DFT results

| crystal | space group | case | measured | theory | remark | result |
|---|---|---|---|---|---|---|
| 2H-Si | - | (0001) plane strained biaxially by +1% | unstrained Si (Fd-3m): Poisson's ratio 0.223, longitudinal speed of sound 9050 m/s (average value) | DFT (PBEsol) | - | C33 205.1 GPa; C44 47.30 GPa; E(ε) − E(0) 2.770 meV atom⁻¹; half-trace of the in-plane stress tensor (compression negative) 2.190 GPa; polycrystalline Poisson's ratio ν (Hill average) 0.220; polycrystalline longitudinal sound velocity 8.547 km/s |
| orthorhombic RbNi4O8 | Cmcm | - | - | r2SCAN+rVV10 | - | theoretical bandgap energy 0.00 eV |
| B2C | Cm | - | - | hybrid DFT (HSE06) | - | theoretical minimum vertical gap between the valence and conduction bands 3.72 eV; theoretical density 1.96 g/cm3; decomposition energy ΔEd (compound minus competing phases) 348 meV atom⁻¹ |
| cubic HfSiO4 | F-43m | Ag replacing Si, 1 out of 4 | - | DFT (PBE) | doubtful | atomic volume change ΔΩ/Ω0 -2.895 % |
| tetragonal HfO2 | I41/amd | in the unit cell of TiO2 | unstrained HfO2 (phase not stated): static permittivity 25 (bulk value) | DFT (PBEsol) | - | static dielectric constant 15.1 |
| cubic Pt8B | Fm-3m | - | - | DFT (r2SCAN) | - | shear modulus 28 GPa; Young's modulus 82 GPa |
| TaNbO4Cl2 | P21/m | - | - | r2SCAN+rVV10, averaged at 300 K | - | average hole effective mass 2.54 m0 |
| trigonal VSe2 | P-3m1 | nanosheet, 2L | - | PBE+D3(BJ) | - | cleavage energy Ecl 0.62 J m-2 |
| rhombohedral CdCl2 | R-3m | - | refractive index 1.85 (at 589 nm, middle principal value) | r2SCAN, of the electrons alone, at long wavelengths | - | birefringence 0.146; refractive index (RI) 1.810 |
| orthorhombic CaCo2O4 | Cmcm | - | - | r2SCAN+U | - | formation energy per atom -1.77 eV/atom |
| hcp Re | - | pressurized to 10 GPa | Re (P63/mmc) at ambient pressure: resistivity 18.7 μΩ cm (293 K) | DFT (PBEsol) | - | room-temperature resistivity 10.8 uOhm cm |
| B2 ScCu | Pm-3m | - | - | r2SCAN, from the optical spectrum | - | plasma frequency of the conduction electrons 5.55 eV |